Computed values

TaCrAl (Imma) was studied in DFT-r2SCAN, where its convex hull distance ΔE_hull equals 57 meV atom⁻¹, its crystal binding energy relative to isolated atoms equals 5.19 eV/atom, its N(E_F) equals 0.59 per eV per atom, its bare Sommerfeld coefficient equals 4.17 mJ/(mol K²), its density equals 9.55 g/cc and its spin-orbit-corrected formation energy per atom equals -0.181 eV/atom.
Pt2TiO6 (P-31m) was studied in r2SCAN, quasi-harmonic to first order, at constant pressure, with the electrons' part, if any, where its r2SCAN isobaric heat capacity at 300 K equals 162.9 J/(mol K).
W3Cr5 (Amm2) was studied in DFT-r2SCAN, where its convex hull distance ΔE_hull equals 163 meV atom⁻¹, its crystal binding energy relative to isolated atoms equals 5.00 eV/atom, its N(E_F) equals 0.21 per eV per atom, its bare Sommerfeld coefficient equals 4.00 mJ/(mol K²), its density equals 12.14 g/cc and its spin-orbit-corrected formation energy per atom equals 0.171 eV/atom.
Within DFT-PBEsol, Pb2CdSe3 (P-3m1) is found to have a lowest zone-center optical phonon frequency (negative if imaginary) of 51.19 1/cm, an average linear thermal expansion coefficient at 300 K of 18.47 10⁻⁶/K, a basal-plane linear expansion coefficient α_⊥ at 300 K of 16.00 10⁻⁶/K, a c-axis coefficient of thermal expansion (CTE) at 300 K of 23.41 10⁻⁶/K, a mean Gruneisen parameter ⟨γ⟩ (300 K) of 2.118 and a C_p(300 K) of 152.28 J/(mol K).
NiAs-type TiAs (P63/mmc) was studied in DFT-r2SCAN, where its Cv (T = 50 K) equals 8.6 J/(mol K), its Cv (T = 100 K) equals 26.6 J/(mol K), its Cv (T = 200 K) equals 41.8 J/(mol K), its Cv (T = 298 K) equals 46.0 J/(mol K), its Cv (T = 600 K) equals 48.8 J/(mol K) and its Cv (T = 1000 K) equals 49.6 J/(mol K).
Within DFT-r2SCAN, YbZn2As2 (P-3m1) is found to have a convex hull distance ΔE_hull of 0.0 meV atom⁻¹, a crystal binding energy relative to isolated atoms of 2.94 eV/atom, a N(E_F) of 0.14 per eV per atom, a bare Sommerfeld coefficient of 1.65 mJ/(mol K²), a density of 7.39 g/cc and a spin-orbit-corrected formation energy per atom of -0.789 eV/atom.
La3Au2Zn (P4/mmm) was studied in DFT-r2SCAN, where its convex hull distance ΔE_hull equals 38 meV atom⁻¹, its crystal binding energy relative to isolated atoms equals 4.02 eV/atom, its N(E_F) equals 0.75 per eV per atom, its bare Sommerfeld coefficient equals 10.62 mJ/(mol K²), its density equals 9.09 g/cc and its spin-orbit-corrected formation energy per atom equals -0.684 eV/atom.
Within r2SCAN+U, CuNi2(PO4)2 (P21/c) is found to have a Cv (T = 50 K) of 26 J/(mol K), a Cv (T = 100 K) of 83 J/(mol K), a Cv (T = 200 K) of 166 J/(mol K), a Cv (T = 298 K) of 216 J/(mol K), a Cv (T = 600 K) of 283 J/(mol K) and a Cv (T = 1000 K) of 308 J/(mol K).